Simulation summary

Compound	Space group	Functional	Result
Ti$_{3}$GeO$_{8}$	P4/mmm, #123	PBE	unit cell volume 113.1 Å³; number of atoms in the cell 12
MgCaAuAg	F-43m, #216	HSE06	unit cell volume 346.0 Å³; number of formula units Z 4; volume per atom 21.63 Å³
RbSbBrF$_{3}$	P-1, #2	HSE06+D3	unit cell volume 259.9 Å³; number of formula units Z 2; volume per atom 21.66 Å³
Sb$_{4}$O$_{7}$	P-1, #2	HSE06	unit cell volume 332.1 Å³; number of atoms in the cell 22; volume per atom 15.10 Å³
simple cubic Sb	-	SevenNet-l3i5 (machine-learned potential)	unit cell volume 30.04 Å³; number of atoms in the cell 1
K$_{3}$Ag$_{2}$CdCl$_{9}$	P-3m1, #164	r²SCAN+rVV10	unit cell volume (15 atoms) 391.2 Å³
In$_{2}$YAlN$_{4}$	Pm, #6	r2SCAN	unit cell volume 117.6 Å³; number of atoms in the cell 8
AuCuP	P4/nmm	PBEsol	unit cell volume 93.28 Å³; number of formula units Z 2